DFT results

crystal	symmetry	theory	remark	total spin moment per formula unit [μB]
Ti2NbVO8	C2/m	SCAN	another spin order may be lower	2.00